Simulation summary

hexagonal YSi2 (11-20)/InSe (0001) (P6_3/mmc) interface by r²SCAN+rVV10 -> shortest interatomic distance across the interface 3.07 Å, interface dipole barrier -0.313 eV